Simulation summary

formula; space group; functional; remark; total spin moment [μB/formula unit]
AgPdEr₂; P4/mmm, No. 123; MS1; another spin order may be lower; 5.69
OsNbTa; Cmmm, No. 65; r2SCAN; -; 0.00
CrNbGe; P6̄2m, No. 189; r²SCAN+rVV10; -; 2.33
Zr₃HfSb₂; P4̄m2, No. 115; PBEsol; -; 0.00